Calculated properties

Q: What does HSE06 give for Co6FeGe [P-6m2, no. 187] (remark: doubtful: the run may have ended in a false, metastable or unconverged electronic or spin state)?
A: The magnetic moment is 13.3 μB per formula unit.

Q: What does r2SCAN+rVV10 give for Rb5S6V2 [C2/c, no. 15]?
A: The magnetic moment is 0.00 μB per formula unit.

Q: What does r2SCAN give for Lu3NSb [I4_1/amd, no. 141]?
A: The magnetic moment is 0.00 μB per formula unit.

Task: estimate the r2SCAN result for AuGe4K3 [Pmmn, no. 59].
Answer: magnetic moment 0.00 μB per formula unit

Q: What does PBE give for AlCsGeO4 [P31c, no. 159]?
A: The magnetic moment is 0.00 μB per formula unit.

Q: What does r2SCAN+rVV10 give for AlO5Sr2Y [Pbcm, no. 57]?
A: The magnetic moment is 0.00 μB per formula unit.

Q: What does r2SCAN give for Cu4Dy2K2S9Sc2 [C2/m, no. 12] (remark: 4f moments left out)?
A: The magnetic moment is 0.00 μB per formula unit.

Task: estimate the r2SCAN result for Am2K3NaO6 [C2/c, no. 15].
Answer: magnetic moment 10.00 μB per formula unit

Q: What does r2SCAN+rVV10 give for Pd3Se [I-42m, no. 121]?
A: The magnetic moment is 0.00 μB per formula unit.

Q: What does r2SCAN+U give for MoO5Se [Cc, no. 9]?
A: The magnetic moment is 0.00 μB per formula unit.

Task: estimate the r2SCAN+rVV10 result for Al2CsHf2N10Sc5 [P-3m1, no. 164].
Answer: magnetic moment 0.00 μB per formula unit

Q: What does vdW-DF-cx give for ClIZr [P-6m2, no. 187]?
A: The magnetic moment is 0.00 μB per formula unit.

Task: estimate the r2SCAN+rVV10 result for Al3GaN4 [Pmn2_1, no. 31].
Answer: magnetic moment 0.00 μB per formula unit

Task: estimate the r2SCAN result for LaBiFe2O6 [Pmn21] (remark: other calculations of this phase find no net moment).
Answer: magnetic moment 9.98 μB per formula unit

Task: estimate the r2SCAN+U result for Ba4O12Re2Ti [R-3m, no. 166].
Answer: magnetic moment 2.00 μB per formula unit

Q: What does r2SCAN+rVV10 give for In4Sb3Se [I-42m, no. 121]?
A: The magnetic moment is 0.00 μB per formula unit.